Calculated properties

Zr$_2$MnNi$_9$ (space group P4/mmm) / r²SCAN / distance to the convex hull: 43 meV atom⁻¹ / E$_{coh}$: 5.03 eV atom⁻¹ / density of states at the Fermi energy: 0.40 per eV per atom / Sommerfeld constant without mass enhancement: 11.4 mJ/(mol K²) / mass per unit volume: 8.60 g/cm^3
Ir2Co3 (space group I4/mmm) / PBEsol+DMFT / γ: 46.365 mJ/(mol K²)